Simulation summary

KRbTeSe (space group P3m1) was studied in PBEsol, where its calculated direct band gap equals 0.967 eV.

Within optB88-vdW, Sc2In3N5 (space group Imm2) is found to have an effective mass of electrons of 0.26 m0.

In on the Sn site in Ta$_2$RuPtSn$_2$ (space group I-42d) (in the growth limit that most favours this defect) was studied in r2SCAN with HSE06 band edges, where its E$_f$(q = 0, E$_F$ = E$_{VBM}$) equals 1.37 eV and its E$_f$(q = -1, E$_F$ = E$_{VBM}$) equals 1.39 eV.

Within HSE06, Mg$_3$Cd(CO$_3$)$_4$ (space group R32) is found to have a calculated minimum direct band gap of 5.87 eV and a calculated band gap with SOC of 5.79 eV.

Sr2IrIn (space group Amm2) was studied in r2SCAN, where its Fermi-level DOS including spin-orbit effects equals 0.49 per eV per atom.

KSn$_2$I$_6$ (space group C2/m) was studied in r2SCAN+rVV10, where its minimum Sn–I interatomic distance equals 2.83 Å and its minimum K–I interatomic distance equals 3.48 Å.

Within r2SCAN+rVV10, TlScTe2 (space group R-3m) (at 300 K) is found to have a κ$_{lat}$ of 1.4 W/mK, a lattice thermal conductivity κ$_l$ in the absence of isotopic disorder of 1.4 W/mK, a lattice thermal conductivity at a crystallite size of 100 nm of 0.99 W/mK, a phononic thermal diffusivity of 1.1 mm²/s, a volumetric heat capacity at constant volume of 1.30 MJ/(m³ K) and a heat-capacity-weighted anharmonic linewidth (% of frequency) of 3.2.

ThAsSe (space group P4/nmm) was studied in r2SCAN, where its Fermi-level DOS including spin-orbit effects equals 0.33 per eV per atom.